## monoclinic Ba$_{2}$ScF$_{8}$ in C2/m, No. 12
DFT-r2SCAN results
remark: has imaginary modes; may be too low, without LO-TO splitting
upper limit of the phonon spectrum: 565 cm-1

## tetragonal silver gallium germanium sulfide in I$\bar{4}$, No. 82, H$_{\mathrm{i}}$, in the growth that favours it most
r²SCAN with HSE06 band edges results
formation energy ΔE$_{f}$ with the Fermi level at the center of the bandgap: 1.38 eV

## (Al$_{2}$O$_{3}$)$_{0.345}$(SiO$_{2}$)$_{0.561}$(Y$_{2}$O$_{3}$)$_{0.094}$ glass
DFT-r2SCAN results
remark: a learned potential made the glass
formation energy: -3.126 eV/atom

## monoclinic antimony monoiodide (60$\bar{1}$) in C2/m, No. 12
r²SCAN+rVV10 results
specific surface energy: 0.1 J m-2

## tetragonal LaAgF$_{4}$ in P4/mmm, No. 123, free carriers (electrons)
HSE06 with spin–orbit coupling results
Seebeck coefficient (1e+18 cm⁻³ doping, 300 K): -420 uV/K
Seebeck coefficient (1e+19 cm⁻³ doping, 300 K): -228 uV/K
Seebeck coefficient (1e+20 cm⁻³ doping, 300 K): -77 uV/K

## tetragonal ScIr$_{2}$Si$_{2}$ in P4/nmm, No. 129
DFT-r2SCAN results
mean imaginary dielectric constant ε₂ due to interband transitions at wavelengths of 800 to 2500 nm: 34

## K2FeGe3Se8 in P21
B3LYP results
remark: it relaxed far from the starting structure
theoretical minimum vertical gap between the valence and conduction bands: 2.57 eV
lab value: band gap 1.95 eV (monoclinic)

## hexagonal CaPdPb in P$\bar{6}$2m, No. 189
DFT-r2SCAN results
number of 4d electrons per palladium atom in filled states: 9.5
palladium 4d band centre (filled states only, Fermi level at zero): -2.88 eV
number of 6s electrons per lead atom in filled states: 1.7
lead 6s band centre (filled states only, Fermi level at zero): -8.76 eV
number of 6p electrons per lead atom in filled states: 3.1
lead 6p band centre (filled states only, Fermi level at zero): -2.32 eV

## monoclinic BaMgSbF$_{7}$ in P2$_{1}$/c, No. 14
r²SCAN shifted to the HSE06 gap results
photon energy hν at the 1 per micron onset of direct absorption: 6.23 eV
theoretical absorption onset energy minus bandgap: 0.05 eV
photon energy hν at the 10 per micron onset of direct absorption: 6.37 eV
optical absorption coefficient for vertical transitions at a wavelength of 589 nm: 0.00 per μm
ideal solar cell efficiency η (thickness L = 0.5 μm, direct absorption): 0.0 %

## orthorhombic CaCu$_{2}$AgAl$_{2}$ in Cmmm, No. 65
DFT-r2SCAN results
L*: 81
a* value: -2
colour coordinate b*: 9
colour coordinate C* (CIELAB): 9

## triclinic C$_{16}$H$_{18}$N$_{2}$ in P$\bar{1}$, No. 2
r²SCAN+rVV10 shifted to the HSE06 gap results
theoretical absorption onset energy minus bandgap: 0.10 eV
photon energy hν at the 10 per micron onset of direct absorption: 2.80 eV
optical absorption coefficient for vertical transitions at a wavelength of 589 nm: 0.00 per μm
ideal solar cell efficiency η (thickness L = 0.5 μm, direct absorption): 6.7 %

## tetragonal NbPd$_{6}$Zn in P4/mmm, No. 123
DFT-r2SCAN results
ħω_max: 30 meV

## Ag3Sn6As in P3
DFT-r2SCAN results
net spin moment: 0.0 μ_B/atom

## cubic Ni$_{2}$Zn$_{3}$Si in Fd$\bar{3}$m, No. 227
DFT-r2SCAN results
net spin moment: 0.0 μ_B/atom

## rhombohedral BaAg$_{6}$Cl$_{12}$ in R$\bar{3}$, No. 148
r²SCAN+rVV10 results
average Bader charge of Ag: 0.77 e
average Bader charge of Ba: 1.67 e
average Bader charge of Cl: -0.53 e

## Hf2Sn2Se3S5 in Cm
HSE06+D3(BJ) results
enthalpy of mixing ΔH$_{mix}$ from the P3m1 end members HfSnS$_{4}$ and HfSnSe$_{4}$: -4.658 meV per atom

## triclinic C$_{13}$H$_{14}$O$_{3}$S in P$\bar{1}$, No. 2
r²SCAN+rVV10 results
average Bader charge of C: 0.17 e
average Bader charge of H: 0.10 e
average Bader charge of O: -1.22 e
average Bader charge of S: 0.08 e

## orthorhombic CsH$_{2}$I in Pmmn, No. 59, +2.4% biaxial strain in the (001) plane, other dimensions held
DFT-PBEsol results
lowest optical phonon frequency at Γ (imaginary shown as negative): -119.5 cm-1
average electronic part of the relative permittivity: 2.852
directionally averaged long-wavelength refractive index: 1.689

## NiS6F2 in C2/m
r²SCAN+rVV10 results
theoretical minimum vertical gap between the valence and conduction bands: 1.39 eV

## zircon-type NbBO$_{4}$(100) grown on tetragonal germanium dioxide (110)
r²SCAN+rVV10 with HSE06 band edges results
E$_{v}$(NbBO$_{4}$) - E$_{v}$(GeO$_{2}$): -0.24 eV
E$_{c}$(NbBO$_{4}$) - E$_{c}$(GeO$_{2}$): 0.31 eV

## monoclinic K$_{4}$ThSe$_{4}$ in C2/m, No. 12
r²SCAN+rVV10 results
electron effective mass at 14° from the normal to the ab plane: 0.61 mₑ
electron effective mass along b: 0.67 mₑ
effective electron mass at 14° to the a direction: 0.68 mₑ

## monoclinic Sc$_{8}$MnZn$_{2}$ in C2/m, No. 12
DFT-r2SCAN results
V$_{zz}$(Mn): 3.57 ×10²¹ V/m²
EFG asymmetry parameter η at the Mn site: 0.56
Mn quadrupolar coupling constant C$_{Q}$ (absolute value): 28.5 MHz
Mn NQR frequency ν$_{NQR}$ (highest line): 8.11 MHz
V$_{zz}$(Zn): -4.16 ×10²¹ V/m²
EFG asymmetry parameter η at the Zn site: 0.21

## tetragonal Sr$_{2}$ScAg$_{3}$ in P4/mmm, No. 123
r²SCAN+D3(BJ)+SOC results
E$_{f}$: -0.2 eV/atom

## Hf6CN in P-31c, (2-1-12) surface
DFT-r2SCAN results
workfunction: 3.9 eV